{"compound": "TaCuBa₂O₆", "space_group": "Fm-3m, No. 225", "method": "r2SCAN and HSE06", "optical permittivity ε_opt": 7.59, "ionic dielectric constant": 27.0, "n": 2.75, "birefringence magnitude": 0.000, "normal-incidence reflectance below the band gap": 0.218, "electronic polarizability volume [Å³ per formula unit]": 21.5}
{"compound": "Ag3RuF7", "space_group": "Cm", "method": "DFT-r2SCAN", "effective mass of electrons at an angle of 11° to the normal of the (100) plane [m_e]": 4.4, "electron effective mass along b [m_e]": 6.1, "electron m* at 11° relative to the c axis [m_e]": 9.2}
{"compound": "Co(10-10)/monolayer PdSe₂", "method": "r2SCAN+rVV10", "remark": "the sheet didn't stay whole", "rigid work of separation [J/m²]": 3.76, "interlayer distance [Å]": 1.58, "contact work function [eV]": 4.80, "vacuum level with the sheet relative to that without it [eV]": 0.436}
{"compound": "C15 Co₂Ti", "space_group": "Fd-3m, No. 227", "method": "DFT-r2SCAN", "highest magnetic moment on any atom [μB]": 1.54, "magnetisation μ0M [T]": 0.64, "spin polarization ratio at the Fermi energy (absolute value) [%]": 18}
{"compound": "Ru on BeTe(110)", "method": "r2SCAN with HSE06 band edges", "remark": "this method failed a lab check: a barrier's change between two contacts on one III–V crystal; this method failed a lab check: a barrier's change between two nitrides or other such compounds on Si or Ge", "Schottky barrier height for electrons [eV]": 1.43, "Schottky barrier height for holes [eV]": 0.979}
{"compound": "Ti₃N", "space_group": "R-3c, No. 167", "system": "substitutional Sn on the Ti site, 1-in-24 replacement", "method": "DFT-r2SCAN", "ΔE_sub [eV]": 1.7}
{"compound": "amorphous Sb30Ge11Se59", "method": "r2SCAN with HSE06's shift", "remark": "a learned potential made the glass; this method failed a lab check: Tauc gap, between like materials", "computed Tauc optical gap [eV]": 1.364}
{"compound": "Y2CuAuSn2", "space_group": "Pm", "method": "DFT-r2SCAN", "Y 4d orbital occupancy per atom": 2.2, "yttrium 4d band centre (filled states only, Fermi level at zero) [eV]": -2.59, "Cu 3d orbital occupancy per atom": 9.7, "copper 3d band centre (filled states only, Fermi level at zero) [eV]": -3.58, "Au 5d orbital occupancy per atom": 9.5, "gold 5d band centre (filled states only, Fermi level at zero) [eV]": -5.46}
{"compound": "InMg₂AgTe₄", "space_group": "I-42m, No. 121", "method": "perturbation theory (r2SCAN)", "AMSET input high-frequency relative permittivity": 6.7}
{"compound": "C12H8N2O9P2VZn2", "space_group": "P-1", "method": "r2SCAN+rVV10", "CBM effective mass [m_e]": 6.70}
{"compound": "In₃La₂Si₂", "space_group": "C2/m, No. 12", "method": "DFT-r2SCAN", "400–700 nm absorption cross section per volume of a sphere in water in the small-particle limit [μm²/μm³]": 15, "700–1350 nm absorption cross section per volume of a sphere in water in the small-particle limit [μm²/μm³]": 4.2}
{"compound": "I4/mmm ZrH2(101) on I41/amd BaCu2O2(100)", "method": "r2SCAN+rVV10", "remark": "this method failed a lab check: work of separation", "ideal work of separation [J/m²]": 1.19}
{"compound": "C6H12Br2N4NiO2", "space_group": "P21/c", "method": "r2SCAN+rVV10", "bulk modulus K [GPa]": 16}
{"compound": "Fd-3m TiW(100) [bcc (100)] grown on I4/mmm OsAl₂(001)", "method": "r2SCAN+rVV10", "remark": "this method failed a lab check: work of separation", "ideal work of separation [J/m²]": 4.70}
{"compound": "Cd₄BeSeTe₄", "space_group": "Imm2, No. 44", "method": "DFT (LDA)", "hole effective mass (harmonic mean over directions) [m_e]": 0.147}
{"compound": "ordered In₀.₇₅Al₀.₂₅As₀.₅Sb₀.₅", "space_group": "Pmm2, No. 25", "method": "DFT-PBEsol", "a-axis lattice constant [Å]": 4.378, "unit-cell parameter b [Å]": 4.403, "c [Å]": 12.41, "volumetric mass density [g/cm³]": 5.310, "average nearest-neighbor distance [Å]": 2.657}
{"compound": "InGaSSe", "space_group": "P2/m", "method": "EV93", "hole effective mass (harmonic mean over directions) [m_e]": 0.606}
{"compound": "In8SnBi2", "space_group": "Immm", "method": "DFT-r2SCAN", "ħω_p (intraband, unscreened) [eV]": 5.54, "minimum unscreened plasma energy over polarizations [eV]": 5.01, "ħω of the lowest plasmon [eV]": 11.48, "−ε1/ε2 at 633 nm": 1.3, "total solar absorptance of an opaque surface [%]": 18, "visible light transmittance of a 10 nm film [%]": 14}
{"compound": "Cs3CdI5", "space_group": "Pnma", "method": "r2SCAN+rVV10", "electron effective mass along b [m_e]": 0.39, "effective mass of electrons along the crystallographic c axis [m_e]": 0.61, "electron effective mass me* along the a direction [m_e]": 0.66}
{"compound": "1L-ZrNCl/1L-GeSe", "method": "r2SCAN+rVV10", "remark": "unreliable, as it has next to no gap", "interlayer binding energy per unit area [meV/Å^2]": 14.29, "interlayer distance [Å]": 3.356, "interfacial dipole step ΔV [eV]": -0.104}
{"compound": "ZrSc₆Y", "space_group": "P-6m2, No. 187", "method": "DFT-r2SCAN", "remark": "metallic, and in good metals electrons carry most of the heat", "bulk modulus divided by modulus of rigidity": 1.76, "vl [km/s]": 5.27, "vt [km/s]": 3.00, "average elastic wave velocity vm [km/s]": 3.34, "θD [K]": 337, "κ_min [W m⁻¹ K⁻¹]": 0.72}
{"compound": "TcTl₂I₂Br₄", "space_group": "C2/m, No. 12", "method": "DFT-HSE06", "computed Eg^dir [eV]": 2.12}
{"compound": "I-43d Bi₄Ge₃O₁₂(100)/Cm AlGa₃N₄(010) [wurtzite (11-20)] heterojunction", "method": "r2SCAN+rVV10 with HSE06 band edges", "VBM of Bi₄Ge₃O₁₂ relative to AlGa₃N₄ [eV]": -0.82}
{"compound": "LaMg2Ag3", "space_group": "P4/mmm", "method": "DFT-r2SCAN", "electric field gradient (EFG) Vzz at lanthanum nuclei [×10²¹ V/m²]": -21.2, "La-site field-gradient asymmetry parameter": 0.00, "magnitude of CQ(La) [MHz]": 106, "frequency of the uppermost La NQR line [MHz]": 22.6, "electric field gradient (EFG) Vzz at magnesium nuclei [×10²¹ V/m²]": 0.34, "Mg-site field-gradient asymmetry parameter": 0.00}
{"compound": "CsICl₆", "space_group": "R-3, No. 148", "system": "(0001)-plane biaxial strain: -4.5%", "method": "DD-RSH-CAM", "computed band gap [eV]": 4.3}
{"compound": "ScMnN₂", "space_group": "P-4b2, No. 117", "method": "DFT-r2SCAN", "volumetric mass density [g/cm³]": 5.07, "cohesion energy [eV per atom]": 5.58, "density of states at the Fermi level [per eV per atom]": 0.058}
{"compound": "AlCdSbTe", "space_group": "R3m, No. 160", "method": "the RPA on the bulk modulus (on r2SCAN's orbitals)", "B_RPA [GPa]": 50.7}
{"compound": "largely disordered AgPb electrode on ZrO₂", "method": "r2SCAN with HSE06 band edges", "remark": "a learned potential made the glass; doubtful", "Schottky barrier height for holes [eV]": 3.71}
{"compound": "Zn2PbO4", "space_group": "Cmmm", "method": "MACE-MPA-0 (machine-learned potential)", "bulk modulus K [GPa]": 129}
{"compound": "YFe4Ge6", "space_group": "I-42m", "method": "DFT-r2SCAN", "volumetric mass density [g/cm³]": 7.35}
{"compound": "rh-In₂O₃", "method": "DFT-r2SCAN", "thermal pressure slope ∂Pth/∂T along a at 300 K [MPa/K]": 3.4, "temperature derivative of thermal pressure in the b direction at 300 K [MPa/K]": 3.4, "c-axis thermal pressure coefficient at 300 K [MPa/K]": 3.0}
{"compound": "PdPt₂Sb", "space_group": "P4/mmm, No. 123", "method": "DFT-r2SCAN", "Pt 5d orbital occupancy per atom": 9.1, "platinum 5d band centre (filled states only, Fermi level at zero) [eV]": -3.57, "Pd 4d orbital occupancy per atom": 9.3, "palladium 4d band centre (filled states only, Fermi level at zero) [eV]": -3.27, "Sb 5s orbital occupancy per atom": 1.6, "antimony 5s band centre (filled states only, Fermi level at zero) [eV]": -10.47}